compound, symmetry, functional, result
TiNiSi2, P4/mmm, WC, unit cell volume (Z = 1) 49.96 Å³
ScTi2Ni3, P4/mmm, r2SCAN, volume of the conventional unit cell 85.44 Å³; number of formula units Z 1; volume per atom 14.24 Å³
Pb4ZnS5, "R-3m, No. 166", HSE06, "volume of the unit cell (hexagonal axes, 30 atoms) 729.4 Å³"
MgFeGa, "Pbcm, No. 57", r2SCAN, cell volume V 367.4 Å³; number of formula units Z 8
In2Al2PN3, "P3m1, No. 156", PET-OMAD-S (machine-learned potential), volume of the conventional unit cell 122.0 Å³; number of formula units Z 1
Hf2CrIr, "P4/mmm, No. 123", optPBE-vdW, conventional cell volume (4 atoms) 68.52 Å³
tricalcium dinitride, "P-3m1, No. 164", r2SCAN, conventional cell volume 85.65 Å³; number of atoms in the cell 5; volume per atom 17.13 Å³
PbHg2SeTe2, "Imm2, No. 44", r2SCAN, cell volume (12 atoms) 445.7 Å³
Lu2Ru, "I4/mcm, No. 140", PBE, volume of the unit cell (12 atoms) 273.4 Å³
CuMnF4, "I4/mcm, No. 140", HSE06, unit cell volume 274.6 Å³; number of atoms in the cell 24
La5LiS8, "I-4, No. 82", PBEsol, cell volume (Z = 2) 631.3 Å³
W3TaS7Se, "P3m1, No. 156", PBE+D3(BJ), unit cell volume (Z = 1) 215.8 Å³
BeAlSiO3N, P63/m, r2SCAN, conventional cell volume 418.7 Å³; number of atoms in the cell 42
YCd, "R-3m, No. 166", PBEsol, unit cell volume (hexagonal axes) 150.5 Å³; number of formula units Z 3
TiRu7, "P-6m2, No. 187", r2SCAN, volume of the conventional unit cell 110.2 Å³; number of formula units Z 1; volume per atom 13.78 Å³
HfTaNbTiO8, Cmm2, TPSS, cell volume V 286.3 Å³; number of formula units Z 2; volume per atom 11.93 Å³